{"compound": "Ba2BiInSe5", "space_group": "Cmc21, #36", "system": "p-type conduction", "method": "r²SCAN with spin–orbit coupling", "maximum PF/τ at 300 K [×10¹⁰ W/(m K² s)]": 9.3, "maximum PF/τ at 600 K [×10¹⁰ W/(m K² s)]": 17, "maximum PF/τ at 900 K [×10¹⁰ W/(m K² s)]": 20}
{"compound": "Li2(BF4)F", "space_group": "I41/amd", "system": "electrons", "method": "r²SCAN with spin–orbit coupling", "maximum PF/τ at 300 K [×10¹⁰ W/(m K² s)]": 3.6, "maximum PF/τ at 600 K [×10¹⁰ W/(m K² s)]": 9.9, "maximum PF/τ at 900 K [×10¹⁰ W/(m K² s)]": 18}
{"compound": "C6H5O3PSn", "space_group": "Cc", "system": "holes", "method": "r²SCAN with spin–orbit coupling", "remark": "The holes are so heavy that they may hop rather than move in bands, which the calculation assumes", "maximum PF/τ at 300 K [×10¹⁰ W/(m K² s)]": 6.2, "maximum PF/τ at 600 K [×10¹⁰ W/(m K² s)]": 8.0, "maximum PF/τ at 900 K [×10¹⁰ W/(m K² s)]": 8.3}
{"compound": "AgTiO(AsO4)", "space_group": "C2/c, #15", "system": "p-type conduction", "method": "HSE06 with spin–orbit coupling", "remark": "The holes are so heavy that they may hop rather than move in bands, which the calculation assumes", "maximum PF/τ at 300 K [×10¹⁰ W/(m K² s)]": 13, "maximum PF/τ at 600 K [×10¹⁰ W/(m K² s)]": 14, "maximum PF/τ at 900 K [×10¹⁰ W/(m K² s)]": 13}
{"compound": "ordered ZnSe0.25S0.75", "space_group": "R3m, #160", "system": "negative charge carriers (e⁻)", "method": "HSE06 with spin–orbit coupling", "maximum PF/τ at 300 K [×10¹⁰ W/(m K² s)]": 1.7, "maximum PF/τ at 600 K [×10¹⁰ W/(m K² s)]": 4.8, "maximum PF/τ at 900 K [×10¹⁰ W/(m K² s)]": 8.6}
{"compound": "ordered BaTe0.25Se0.75", "space_group": "Pmmm, #47", "system": "p-type conduction", "method": "HSE06 with spin–orbit coupling", "maximum PF/τ at 300 K [×10¹⁰ W/(m K² s)]": 9.6, "maximum PF/τ at 600 K [×10¹⁰ W/(m K² s)]": 26, "maximum PF/τ at 900 K [×10¹⁰ W/(m K² s)]": 40}
{"compound": "Ca2ZnSb2", "space_group": "Cmc21, #36", "system": "p-type conduction", "method": "r²SCAN with spin–orbit coupling", "remark": "The undoped crystal's own electrons and holes change the coefficient by 10 μV/K or more up to 10¹⁸ per cm³ at 600 K and up to 10¹⁹ at 900 K, and the second set's often at heavier doping and lower temperature too. Those values, of which some even have their sign reversed, hang on the gap, and on giving electrons and holes the same relaxation time. r2SCAN usually makes a gap too narrow. HSE06 gives these bands a gap of 0.49 eV", "largest ratio of power factor to scattering time at 300 K with a thermopower of at least 100 μV/K in magnitude [×10¹⁰ W/(m K² s)]": 3.2}
{"compound": "Y2MgPdO6", "space_group": "P21/c, #14", "system": "negative charge carriers (e⁻)", "method": "r²SCAN with spin–orbit coupling", "maximum PF/τ at 300 K [×10¹⁰ W/(m K² s)]": 13, "maximum PF/τ at 600 K [×10¹⁰ W/(m K² s)]": 21, "maximum PF/τ at 900 K [×10¹⁰ W/(m K² s)]": 22}